First-principles data

GGA-PBEsol run on 2H-BaNiO3 (P63/mmc), -3% uniaxial strain along [0001] finished: strain-induced change in total energy = 9.215 meV/atom, uniaxial stress (tension positive) = -7.744 GPa